Computed values

r2SCAN predicts that Ni2Sn2Zn3 [P63/mmc] has a wavelength (dip in reflectance) of 420 nm and a reflectance (dip in reflectance) of 47 %.
r2SCAN gives B6InLa4Ni2 [R-3m] a wavelength (dip in reflectance) of 690 nm and a reflectance (dip in reflectance) of 48 %.
r2SCAN predicts that Cu2Sn3 [P63/mmc] has a wavelength (dip in reflectance) of 440 nm and a reflectance (dip in reflectance) of 70 %.
r2SCAN predicts that MgPt5Si [P4/mmm] has a wavelength (dip in reflectance) of 620 nm and a reflectance (dip in reflectance) of 56 %.
r2SCAN gives As2LaPd7 [I4/mmm] a wavelength (dip in reflectance) of 670 nm and a reflectance (dip in reflectance) of 44 %.
r2SCAN gives Ca2InZn7 [P-4m2] a wavelength (dip in reflectance) of 420 nm and a reflectance (dip in reflectance) of 48 %.
r2SCAN predicts that Ni2CuSn [Fm-3m] has a wavelength (dip in reflectance) of 440 nm and a reflectance (dip in reflectance) of 33 %.
r2SCAN predicts that Cu6S8SnW [P-4m2] has a wavelength (dip in reflectance) of 600 nm and a reflectance (dip in reflectance) of 35 %.